Computed values

CTe2 (space group Pbcn) | rSCAN (remark: doubtful: it includes the strain energy of another functional's geometry) | relative total energy (Pa-3 phase taken as zero): 5.73 meV/atom